DFT results

| formula | space group | functional | remark | B/G | longitudinal acoustic velocity [km s⁻¹] | transverse speed of sound [km s⁻¹] | average elastic wave velocity v_m [km s⁻¹] | Debye characteristic temperature [K] | minimum phonon thermal conductivity [W m⁻¹ K⁻¹] |
|---|---|---|---|---|---|---|---|---|---|
| hexagonal La3Ni2PtZn3 | #189 | r²SCAN | metallic, and in good metals electrons carry most of the heat | 2.84 | 3.74 | 1.83 | 2.05 | 224 | 0.55 |
| hexagonal Sr2ZnAs2 | #187 | r2SCAN+rVV10 | metallic, and in good metals electrons carry most of the heat | 1.56 | 4.10 | 2.41 | 2.67 | 264 | 0.55 |
| orthorhombic YMnSi2 | #63 | r²SCAN | metallic, and in good metals electrons carry most of the heat | 1.52 | 6.76 | 4.00 | 4.43 | 515 | 1.3 |
| monoclinic La2Pt2Au3 | #12 | r²SCAN | metallic, and in good metals electrons carry most of the heat | 4.14 | 3.22 | 1.38 | 1.56 | 165 | 0.42 |
| Ge2TeS | P21/m | r²SCAN | - | 1.32 | 2.96 | 1.82 | 2.00 | 203 | 0.43 |
| tetragonal SrGeN2 | #122 | r²SCAN | - | 1.95 | 6.11 | 3.37 | 3.76 | 460 | 1.2 |
| monoclinic LaAs3 | #12 | r²SCAN | metallic, and in good metals electrons carry most of the heat | 2.01 | 4.23 | 2.31 | 2.58 | 267 | 0.60 |
| monoclinic Ba2GeO2S2 | #11 | r²SCAN | - | 1.98 | 3.99 | 2.19 | 2.44 | 258 | 0.58 |
| hexagonal La6MnTe2 | #189 | r2SCAN+rVV10 | metallic, and in good metals electrons carry most of the heat | 1.95 | 3.24 | 1.79 | 1.99 | 187 | 0.38 |
| tetragonal CuAu2AlTe4 | #121 | r2SCAN+rVV10 | metallic, and in good metals electrons carry most of the heat | 4.70 | 3.30 | 1.34 | 1.52 | 149 | 0.36 |
| tetragonal MgHf2In | #123 | r²SCAN | metallic, and in good metals electrons carry most of the heat | 1.90 | 4.01 | 2.23 | 2.49 | 267 | 0.62 |
| monoclinic La3RhGa | #12 | r²SCAN | metallic, and in good metals electrons carry most of the heat | 2.99 | 3.06 | 1.47 | 1.65 | 161 | 0.36 |